Calculated properties

Within DFT-r2SCAN, Ba2Ca3Ag2 in C2/m is found to have a magnetic moment of 0.1 μB per atom. K2Au2PaTe4 in C2/m was studied in r²SCAN+rVV10, where its magnetic moment equals 0.0 μB per atom.